orthorhombic Mo₈TaTi₃ (Immm) by PET-OMat-S (machine-learned potential) → lowest ω_opt(Γ) (< 0 if imaginary) 123.4 cm^-1
rhombohedral Mo₃Ta₂ (R-3m) by r2SCAN meta-GGA → lowest ω_opt(Γ) (< 0 if imaginary) 154.2 cm^-1
cubic CuHfInRh (F-43m) by SevenNet-0 (machine-learned potential) → lowest ω_opt(Γ) (< 0 if imaginary) 74.85 cm^-1
monoclinic CoLa₂NiRh₂ (C2/m) by MACE-MPA-0 (machine-learned potential) → lowest ω_opt(Γ) (< 0 if imaginary) 72.36 cm^-1
Sr2Li2MgO2Se2 (I4/mmm) by r2SCAN meta-GGA → lowest ω_opt(Γ) (< 0 if imaginary) 96.15 cm^-1, average ε_∞ 4.319, mean long-wavelength refractive index 2.078, birefringence (n_e − n_o) 0.058
In2AlSb3 (P3m1) by r2SCAN meta-GGA → lowest ω_opt(Γ) (< 0 if imaginary) 32.86 cm^-1, isotropic average of the lattice thermal conductivity tensor at 300 K 13.77 W/m·K, κ_L perpendicular to c at 300 K 14.93 W/m·K, κ_L,c(300 K) 11.44 W/m·K, average lattice thermal conductivity of the isotopically pure crystal at 300 K 13.89 W/m·K
NaInHfF6 (P312) by PET-MAD-S 1.6 (machine-learned potential) → lowest ω_opt(Γ) (< 0 if imaginary) 44.76 cm^-1
Mo3Ir (Pm-3n), -1% uniaxial strain along [111] by HSE06 hybrid DFT → lowest ω_opt(Γ) (< 0 if imaginary) 77.58 cm^-1
IrPt2Sn (P4/mmm) by PET-OMat-S (machine-learned potential) → lowest ω_opt(Γ) (< 0 if imaginary) 87.22 cm^-1
open-framework Si (Si24), (010) in-plane biaxial strain of -0.5% by HSE06 hybrid DFT → lowest ω_opt(Γ) (< 0 if imaginary) 59.76 cm^-1
trigonal Cd₂SeTe₃Zn₂ (P3m1) by PET-OMat-S (machine-learned potential) → lowest ω_opt(Γ) (< 0 if imaginary) 25.82 cm^-1, isotropic average of the lattice thermal conductivity tensor at 300 K 1.666 W/m·K, κ_L perpendicular to c at 300 K 1.668 W/m·K, κ_L,c(300 K) 1.663 W/m·K, average lattice thermal conductivity of the isotopically pure crystal at 300 K 1.681 W/m·K
orthorhombic GeNO₂Sc (Imma) by r2SCAN meta-GGA → lowest ω_opt(Γ) (< 0 if imaginary) -220.9 cm^-1